First-principles data

DFT-HSE06 predicts that a Li-for-Mg substitution in ordered Mg0.25Cd0.5Zn0.25Se in I-4 has a trap level Et − Ev (1+/1−) of 0.34 eV and a trap depth Ec − Et (1+/1−) of 1.89 eV. DFT-HSE06 gives a missing O atom in alpha-quartz SiO2 in P3221 (remark: at or just beyond a band edge in HSE06) a trap level Et − Ev (1−/2−) of 8.12 eV and a trap depth Ec − Et (1−/2−) of -0.34 eV. DFT-HSE06 gives a complex of a F-for-O substitution and a missing O atom in rutile TiO2 (remark: sensitive to the host's soft mode) a trap level Et − Ev (1+/0) of 3.17 eV and a trap depth Ec − Et (1+/0) of 0.22 eV. r²SCAN with HSE06 band edges predicts that Al on Si's site in gamma-Si3N4 in Fd-3m (site 8a at 0.12 0.12 0.12) has a trap level Et − Ev (0/1−) of 0.40 eV and a trap depth Ec − Et (0/1−) of 4.35 eV. r²SCAN with HSE06 band edges gives a H interstitial defect in beta-MoSi2 in P6222 a trap level Et − Ev (1+/0) of 0.54 eV and a trap depth Ec − Et (1+/0) of 0.00 eV. r²SCAN with HSE06 band edges predicts that a Sn interstitial in ordered Sn0.75Ge0.25O2 in Immm (remark: further charges may be stable) has a trap level Et − Ev (4+/2+) of 1.85 eV, a trap depth Ec − Et (4+/2+) of 1.03 eV, a trap level Et − Ev (2+/1+) of 2.79 eV, a trap depth Ec − Et (2+/1+) of 0.08 eV, a trap level Et − Ev (1+/0) of 2.85 eV and a trap depth Ec − Et (1+/0) of 0.02 eV. r²SCAN+rVV10 with HSE06 band edges predicts that an Al-for-Si substitution in Ba13Sn8Si6As22 in I-42m (8i site at (0.08, 0.08, 0.6)) has a trap level Et − Ev (0/1−) of 0.03 eV and a trap depth Ec − Et (0/1−) of 1.15 eV. r²SCAN+rVV10 with HSE06 band edges predicts that a H interstitial defect in GeP2 in Pbam (remark: further charges may be stable) has a trap level Et − Ev (1+/1−) of 1.18 eV and a trap depth Ec − Et (1+/1−) of 0.46 eV. DFT-HSE06 predicts that a Dy-for-Sn substitution in ZrSnF6 in P2/c (remark: 4f levels left out) has a trap level Et − Ev (1+/1−) of 3.89 eV and a trap depth Ec − Et (1+/1−) of 1.14 eV. r²SCAN with HSE06 band edges predicts that a Sc interstitial in orthorhombic perovskite ScAlO3 (remark: further charges may be stable) has a trap level Et − Ev (2+/1+) of 4.58 eV and a trap depth Ec − Et (2+/1+) of 1.99 eV. DFT-HSE06 gives a F-for-Se substitution in ordered Cd0.8Zn0.2Se in R3m (Wyck. 3a, frac. coords. 0 0 0.65) a trap level Et − Ev (1+/0) of 1.55 eV and a trap depth Ec − Et (1+/0) of 0.02 eV. DFT-HSE06 gives a Na-for-Ca substitution in orthorhombic Ca2Ge (Wyckoff site 4c, atomic coordinates 0.02, 0.25, 0.18) a trap level Et − Ev (0/1−) of 0.00 eV and a trap depth Ec − Et (0/1−) of 0.74 eV. r²SCAN with HSE06 band edges predicts that Li on Rb's site in Rb2Li2SiO4 in P-1 (site 2i at 0.29 0.73 0.02) has a trap level Et − Ev (1+/0) of 1.11 eV, a trap depth Ec − Et (1+/0) of 4.62 eV and a trap level Et − Ev (0/1−) of 5.64 eV. DFT-r2SCAN gives a H-for-O substitution in glassy Sn33.33O66.67 (site average) (remark: the same calculation in HSE06 failed its lab check; a learned potential made the glass; only 2 of 6 sites gave a value) a trap level Et − Ev (1+/1−) of 2.06 eV. DFT-HSE06 predicts that a F-for-S substitution in CuScS2 in P3m1 (Wyck. 1a, frac. coords. 0 0 0.62) has a trap level Et − Ev (1+/0) of 1.86 eV and a trap depth Ec − Et (1+/0) of 0.04 eV. r²SCAN with HSE06 band edges gives a Tl-for-Pb substitution in ordered PbZr0.2Ti0.8O3 in Cmm2 (Wyck. 2a, frac. coords. 0 0 0) (remark: further charges may be stable) a trap level Et − Ev (1+/1−) of 0.56 eV and a trap depth Ec − Et (1+/1−) of 2.64 eV.